We ran r2SCAN on bismuth sulfoiodide [Pnma] and found that its mh* along the heaviest direction is 3.36 m_e, its energy separation to the next band at the valence band maximum is 0.00 eV, its minimum CB to CB+1 separation ΔE_min around the CBM is 0.00 eV, its minimum energy spacing between the highest and second-highest valence bands near the band edge is 0.00 eV and its limited electron density-of-states effective mass (r2SCAN) is 1.45 m_e. When CaMn2P2 [P-3m1] is calculated with r2SCAN, the mh* along the heaviest direction is 1.42 m_e, the energy separation to the next band at the valence band maximum is 0.00 eV, the minimum CB to CB+1 separation ΔE_min around the CBM is 0.96 eV and the minimum energy spacing between the highest and second-highest valence bands near the band edge is 0.00 eV. We ran r2SCAN on SnGeI4 [Pmm2] and found that its mh* along the heaviest direction is 1.16 m_e, its energy separation to the next band at the valence band maximum is 0.77 eV, its minimum CB to CB+1 separation ΔE_min around the CBM is 0.73 eV, its minimum energy spacing between the highest and second-highest valence bands near the band edge is 0.67 eV, its energy of the lowest opposite-spin conduction state above the conduction band minimum is 0.00 eV and its energy separation between the VBM and the opposite-spin valence band edge is 0.00 eV. When LiCrTe2 [P-3m1] is calculated with r²SCAN+rVV10, the mh* along the heaviest direction is 1.18 m_e, the energy separation to the next band at the valence band maximum is 0.26 eV, the minimum CB to CB+1 separation ΔE_min around the CBM is 0.18 eV and the minimum energy spacing between the highest and second-highest valence bands near the band edge is 0.00 eV. When Tl2InCrI6 [R-3] is calculated with r2SCAN, the mh* along the heaviest direction is 1.05 m_e, the hole DOS mass is 1.80 m_e, the energy separation to the next band at the valence band maximum is 0.01 eV and the minimum energy spacing between the highest and second-highest valence bands near the band edge is 0.00 eV. When AgInP2Se6 [R3] is calculated with r2SCAN, the mh* along the heaviest direction is 9.36 m_e, the energy separation to the next band at the valence band maximum is 0.35 eV, the minimum CB to CB+1 separation ΔE_min around the CBM is 0.96 eV, the minimum energy spacing between the highest and second-highest valence bands near the band edge is 0.03 eV and the r²SCAN mean in-plane hole mass is 1.31 m_e. We ran r²SCAN+rVV10 on KSnSb [P63mc] and found that its mh* along the heaviest direction is 1.21 m_e, its energy separation to the next band at the valence band maximum is 0.73 eV, its minimum CB to CB+1 separation ΔE_min around the CBM is 0.49 eV, its minimum energy spacing between the highest and second-highest valence bands near the band edge is 0.59 eV and its complexity factor Nv*K* for holes is 4.4. We ran r2SCAN on RbNbOI4 [C2] and found that its mh* along the heaviest direction is 12.46 m_e, its energy separation to the next band at the valence band maximum is 0.34 eV, its minimum CB to CB+1 separation ΔE_min around the CBM is 0.83 eV, its minimum energy spacing between the highest and second-highest valence bands near the band edge is 0.14 eV and its r²SCAN mean in-plane hole mass is 0.79 m_e. When mercury(II) orthoborate [R-3c] is calculated with r2SCAN, the mh* along the heaviest direction is 8.08 m_e, the energy separation to the next band at the valence band maximum is 0.12 eV, the minimum CB to CB+1 separation ΔE_min around the CBM is 1.53 eV, the minimum energy spacing between the highest and second-highest valence bands near the band edge is 0.00 eV, the energy of the lowest opposite-spin conduction state above the conduction band minimum is 0.00 eV and the energy separation between the VBM and the opposite-spin valence band edge is 0.00 eV. When cesium hexachloropalladate(IV) [Fm-3m] is calculated with r²SCAN+rVV10, the mh* along the heaviest direction is 2.60 m_e, the energy separation to the next band at the valence band maximum is 0.00 eV, the minimum CB to CB+1 separation ΔE_min around the CBM is 0.57 eV, the minimum energy spacing between the highest and second-highest valence bands near the band edge is 0.00 eV and the average effective mass of the heavier carrier is 2.60 m_e. We ran r2SCAN on indium oxyiodide [Pmmn] and found that its mh* along the heaviest direction is 44.42 m_e, its energy separation to the next band at the valence band maximum is 0.17 eV, its minimum CB to CB+1 separation ΔE_min around the CBM is 2.09 eV, its minimum energy spacing between the highest and second-highest valence bands near the band edge is 0.00 eV, its energy of the lowest opposite-spin conduction state above the conduction band minimum is 0.00 eV and its energy separation between the VBM and the opposite-spin valence band edge is 0.00 eV. When rosiaite-type calcium metaantimonate is calculated with r²SCAN+rVV10, the mh* along the heaviest direction is 8.48 m_e, the energy separation to the next band at the valence band maximum is 0.53 eV, the minimum CB to CB+1 separation ΔE_min around the CBM is 2.93 eV and the minimum energy spacing between the highest and second-highest valence bands near the band edge is 0.14 eV. We ran r²SCAN+rVV10 on Cd2ZnTeO6 [P21/c] and found that its mh* along the heaviest direction is 8.99 m_e, its energy separation to the next band at the valence band maximum is 0.02 eV, its minimum CB to CB+1 separation ΔE_min around the CBM is 2.92 eV, its minimum energy spacing between the highest and second-highest valence bands near the band edge is 0.00 eV, its energy of the lowest opposite-spin conduction state above the conduction band minimum is 0.00 eV and its energy separation between the VBM and the opposite-spin valence band edge is 0.00 eV. When alpha-quartz germanium dioxide is calculated with r2SCAN, the mh* along the heaviest direction is 13.72 m_e, the energy separation to the next band at the valence band maximum is 0.15 eV, the minimum CB to CB+1 separation ΔE_min around the CBM is 3.90 eV and the minimum energy spacing between the highest and second-highest valence bands near the band edge is 0.00 eV. When calcium scandate [Pnma] is calculated with r2SCAN, the mh* along the heaviest direction is 4.70 m_e, the energy separation to the next band at the valence band maximum is 0.10 eV, the minimum CB to CB+1 separation ΔE_min around the CBM is 0.20 eV, the minimum energy spacing between the highest and second-highest valence bands near the band edge is 0.00 eV, the energy of the lowest opposite-spin conduction state above the conduction band minimum is 0.00 eV and the energy separation between the VBM and the opposite-spin valence band edge is 0.00 eV. We ran a calculation of effective masses (r²SCAN on HSE06's structure, without spin-orbit coupling) on Li5CdO3 [P2/c] and found that its mh* along the heaviest direction is 31.87 m_e, its energy separation to the next band at the valence band maximum is 1.35 eV, its minimum CB to CB+1 separation ΔE_min around the CBM is 0.21 eV, its minimum energy spacing between the highest and second-highest valence bands near the band edge is 1.24 eV, its energy of the lowest opposite-spin conduction state above the conduction band minimum is 0.00 eV and its energy separation between the VBM and the opposite-spin valence band edge is 0.00 eV. We ran r2SCAN on LiCu5Br6 [P3m1] (remark: or more) and found that its mh* along the heaviest direction is 50 m_e. We ran r2SCAN on LiGaO2 [Pna21] and found that its mh* along the heaviest direction is 4.25 m_e, its energy separation to the next band at the valence band maximum is 0.09 eV, its minimum CB to CB+1 separation ΔE_min around the CBM is 3.13 eV, its minimum energy spacing between the highest and second-highest valence bands near the band edge is 0.01 eV, its energy of the lowest opposite-spin conduction state above the conduction band minimum is 0.00 eV and its energy separation between the VBM and the opposite-spin valence band edge is 0.00 eV. We ran r2SCAN on Na2Ge(BO3)2 [R-3m] and found that its mh* along the heaviest direction is 10.95 m_e, its energy separation to the next band at the valence band maximum is 0.53 eV, its minimum CB to CB+1 separation ΔE_min around the CBM is 1.81 eV and its minimum energy spacing between the highest and second-highest valence bands near the band edge is 0.36 eV. When KSn2Br5 [I4/mcm] is calculated with r²SCAN+rVV10, the mh* along the heaviest direction is 2.01 m_e, the energy separation to the next band at the valence band maximum is 0.28 eV, the minimum CB to CB+1 separation ΔE_min around the CBM is 0.36 eV and the minimum energy spacing between the highest and second-highest valence bands near the band edge is 0.01 eV. When Cu2AuTaSe4 [P-42m] is calculated with r2SCAN, the mh* along the heaviest direction is 0.944 m_e and the energy separation to the next band at the valence band maximum is 0.00 eV. We ran r2SCAN on GeAsP [Pmc21] and found that its mh* along the heaviest direction is 1.46 m_e, its hole DOS mass is 2.31 m_e, its energy separation to the next band at the valence band maximum is 0.54 eV, its minimum energy spacing between the highest and second-highest valence bands near the band edge is 0.03 eV and its limited DOS effective mass of electrons is 2.55 m_e.